Simulation summary

[GGA-PBEsol] Ta3Zr2C3Si2 (R3m): unit-cell volume (hexagonal axes, 30 atoms) = 420.1 Å³, volume per atom = 14.00 Å³
[GGA-PBEsol] Na2Li (Cmcm): unit-cell volume = 370.5 Å³, number of atoms in the cell = 12, volume per atom = 30.88 Å³
[EAM (force field)] L12 Fe3Pd (Pm-3m): unit-cell volume (Z = 1) = 50.71 Å³, volume per atom = 12.68 Å³
[PBE+U] MgGd3Co8 (R3m): unit-cell volume (hexagonal axes) = 548.3 Å³, number of formula units Z = 3, volume per atom = 15.23 Å³
[r²SCAN] MoCr3B4 (Imm2): unit-cell volume = 142.1 Å³, number of atoms in the cell = 16, volume per atom = 8.880 Å³
[optB86b-vdW] SiC2 (P-3m1): unit-cell volume = 55.28 Å³, number of formula units Z = 2
[r²SCAN] YAgTe2 (P3m1): unit-cell volume = 127.6 Å³, number of formula units Z = 1
[mBEEF] ZrSi3CGe3 (Amm2) (remark: doubtful: the cell isn't fully relaxed): unit-cell volume (16 atoms) = 259.3 Å³, volume per atom = 16.21 Å³
[r²SCAN] CaPb3Ge2O8 (C2): unit-cell volume (28 atoms) = 427.4 Å³
[MACE-MPA-0 (machine-learned potential)] β-Si3N4 (P63/m): unit-cell volume = 148.2 Å³, number of atoms in the cell = 14
[r²SCAN] GeTe2 (Pbcn): unit-cell volume = 373.2 Å³, number of atoms in the cell = 12, volume per atom = 31.10 Å³
[r²SCAN] TiNi12Si3 (P4/mmm): unit-cell volume = 170.2 Å³, number of formula units Z = 1
[SevenNet-0 (machine-learned potential)] Ir3Pt2Ag (Cm): unit-cell volume = 186.1 Å³, number of formula units Z = 2
[PET-OMat-S (machine-learned potential)] ZrNi2Si2 (I4/mmm): unit-cell volume (10 atoms) = 137.6 Å³
[r2SCAN+U] Li4Fe3Cr3V2O16 (P-1): unit-cell volume = 285.9 Å³, number of formula units Z = 1, volume per atom = 10.21 Å³
[revPBE] cubic AlP: unit-cell volume = 169.9 Å³, number of formula units Z = 4